La3SeS2 (space group P-3m1) | r2SCAN+rVV10 | density of states at the Fermi energy 0.58 per eV per atom
NaLi2PaS4 (space group P2/m) | DFT (r2SCAN) | formation energy per atom -1.7 eV atom⁻¹
Sr2CuTeO6 (space group I4/m) | Boltzmann equation in r2SCAN+U | relative contribution of phonon coherences to the lattice thermal conductivity at room temperature (BTE, r2SCAN+U) 12.56 % | average frequency-normalised phonon broadening at room temperature at the r2SCAN+U level 4.0 %
BaSrAu2Bi2 (space group P-3m1) | r2SCAN+rVV10 | bandgap calculated with spin–orbit coupling (SOC) 0.00 eV